Computed values

Formula, Space group, System, Functional, Result
NbMnSi, P-62m, "(10-10) facet, terminated by Nb over Si", r²SCAN, work function 3.77 eV
AgCu2NiCl6, P-1, -, r2SCAN+U, magnetic moment 0.10 μB per atom